First-principles data

r²SCAN run on Zr7Ti (P-6m2, No. 187) finished: unit cell volume = 182.0 Å³, number of formula units Z = 1
PET-MAD-S 1.6 (machine-learned potential) run on MgSO4 (I-4, No. 82) finished: unit cell volume (Z = 2) = 201.1 Å³, volume per atom = 16.76 Å³
r²SCAN run on Cu3In (Pmmn, No. 59) finished: unit cell volume (Z = 2) = 110.5 Å³, volume per atom = 13.81 Å³
PET-MAD-S 1.6 (machine-learned potential) run on LiAgIn2S4 (I-4, No. 82) finished: unit cell volume (Z = 2) = 379.4 Å³
GFN1-xTB (tight binding) run on Al7PAs6 (R3m, No. 160) finished: unit cell volume (hexagonal axes) = 907.9 Å³, number of formula units Z = 3
GGA-PBE run on AgLiTaNbO6 (R3, No. 146) finished: unit cell volume (hexagonal axes) = 359.0 Å³, number of atoms in the cell = 30
rVV10 run on AlGa3S4F4 (P3m1, No. 156) finished: unit cell volume (12 atoms) = 234.7 Å³
SevenNet-l3i5 (machine-learned potential) run on Mn3CuO4 (Fmmm) finished: unit cell volume = 403.2 Å³, number of formula units Z = 4
GGA-PBEsol run on CaGaNO (Pca2_1, No. 29) finished: unit cell volume (Z = 4) = 222.1 Å³
GGA-PBE run on GeSiTe3 (F-43m, No. 216) finished: unit cell volume (80 atoms) = 4504 Å³
PET-OMAD-S (machine-learned potential) run on Hg3SeTe2 (P3m1) finished: unit cell volume = 196.2 Å³, number of formula units Z = 1
r²SCAN run on Ga2IrO6 (P2_12_12, No. 18) finished: unit cell volume = 366.5 Å³, number of atoms in the cell = 36
r2SCAN+rVV10 run on CaSnTe2 (P4/nmm) finished: unit cell volume = 256.3 Å³, number of atoms in the cell = 8
MACE-MPA-0 (machine-learned potential) run on Zr2TiSiO8 (Cmm2) finished: unit cell volume (24 atoms) = 268.2 Å³, volume per atom = 11.17 Å³
GGA-PBEsol run on MnCo5Tl6 (Cmmm, No. 65) finished: unit cell volume = 388.7 Å³, number of atoms in the cell = 24, volume per atom = 16.20 Å³
r²SCAN run on Fe2Co (P4/mmm, No. 123) finished: unit cell volume (6 atoms) = 68.88 Å³
r2SCAN+D3(BJ) run on AlBN2 (P-6m2, No. 187) finished: unit cell volume = 49.02 Å³, number of atoms in the cell = 4, volume per atom = 12.26 Å³
r²SCAN run on cotunnite-type SrH2 (Pnma) finished: unit cell volume (Z = 4) = 178.2 Å³
r²SCAN run on Ca2MgZnN (P4/mmm, No. 123) finished: unit cell volume (Z = 1) = 102.1 Å³
GGA-PBEsol run on Mo2IrAl9 (P312, No. 149) finished: unit cell volume (Z = 1) = 178.7 Å³
r²SCAN run on AgMg2(PO4)2 (P2_1/c, No. 14) finished: unit cell volume (26 atoms) = 302.1 Å³
GGA-PBE run on 4H diamond (C) finished: unit cell volume = 45.64 Å³, number of atoms in the cell = 8
AM05 run on SnSiO4 (Pnc2, No. 30) finished: unit cell volume = 119.1 Å³, number of atoms in the cell = 12
rVV10 run on AuF2 (Cmce, No. 64) finished: unit cell volume = 189.0 Å³, number of formula units Z = 4